Simulation summary

* monoclinic Al$_{2}$BaGe [P2$_{1}$/m]: r2SCAN cell volume (Z = 4) 399.2 Å³
* tetragonal CuGaMn$_{2}$N [P4/mmm]: PET-OMat-S (machine-learned potential) (remark: not the ground state) unit-cell volume 56.83 Å³, number of atoms in the cell 5, volume per atom 11.37 Å³
* tetragonal FeNi$_{4}$ [I4/m]: r2SCAN volume of the conventional unit cell 107.8 Å³, number of atoms in the cell 10
* orthorhombic HfO$_{6}$Ti$_{2}$ [Pbcn]: r2SCAN unit cell volume (Z = 4) 377.3 Å³, volume per atom 10.48 Å³
* hexagonal Mo$_{2}$NiRu$_{3}$ [P$\bar{6}$m2]: r2SCAN volume of the conventional unit cell 83.09 Å³, number of formula units Z 1
* monoclinic PbFe$_{2}$O$_{4}$·H$_{2}$O [Cm]: r²SCAN+rVV10 cell volume V 490.0 Å³, number of formula units Z 4
* monoclinic GeSi$_{5}$ [C2/m]: Tersoff (force field) unit-cell volume (24 atoms) 490.4 Å³, volume per atom 20.43 Å³
* monoclinic Ag$_{4}$HfPb$_{2}$Se$_{8}$Sn [C2]: PBE volume of the unit cell (Z = 2) 994.8 Å³
* tetragonal AgCuMgSnTe$_{4}$ [I$\bar{4}$]: PBEsol volume of the conventional unit cell (Z = 2) 494.9 Å³, volume per atom 30.93 Å³
* orthorhombic O$_{6}$SSc$_{2}$ [P2$_{1}$2$_{1}$2$_{1}$]: r2SCAN cell volume V 357.1 Å³, number of formula units Z 4
* triclinic La$_{5}$Lu$_{3}$O$_{28}$Si$_{8}$ [P1]: r2SCAN unit-cell volume 571.6 Å³, number of formula units Z 1, volume per atom 12.99 Å³
* Ti2CrN3 [Immm]: PBEsol unit cell volume 108.0 Å³, number of atoms in the cell 12, volume per atom 8.997 Å³
* ZnPt2Ru3O12 [Cmm2]: r2SCAN unit-cell volume (Z = 2) 383.8 Å³
* MnBeGeSiAs4 [I-4, No. 82]: SevenNet-0 (machine-learned potential) unit cell volume (16 atoms) 329.4 Å³
* orthorhombic AuLi$_{2}$P [Cmcm]: PBE+D3(BJ) unit cell volume (16 atoms) 249.5 Å³
* hexagonal HfN$_{2}$Zr [P$\bar{6}$m2]: PBE volume of the conventional unit cell 47.64 Å³, number of formula units Z 1
* cubic Cs$_{3}$NaSe [Pm$\bar{3}$m]: PBE volume of the unit cell (Z = 1) 354.7 Å³
* MgCu2-type HfMo$_{2}$: PBE volume of the conventional unit cell 434.9 Å³, number of atoms in the cell 24
* hexagonal GaNi$_{3}$Tl$_{2}$ [P6$_{3}$/mmc]: PBE volume of the unit cell 188.4 Å³, number of formula units Z 2
* hexagonal AgLa$_{3}$Se$_{7}$Si [P6$_{3}$]: r²SCAN+rVV10 volume of the conventional unit cell 617.0 Å³, number of atoms in the cell 24
* AgCNS [Pnnm]: HSE06 unit cell volume (Z = 4) 353.1 Å³, volume per atom 22.07 Å³
* tetragonal CoNb$_{2}$Ru [P4/mmm]: PBE volume of the conventional unit cell (Z = 1) 61.04 Å³
* tetragonal Hf$_{2}$Ir [I4/mmm]: PBEsol unit cell volume 108.9 Å³, number of atoms in the cell 6
* monoclinic sodium bismuth sulfide [Cm]: PBEsol cell volume 754.6 Å³, number of formula units Z 8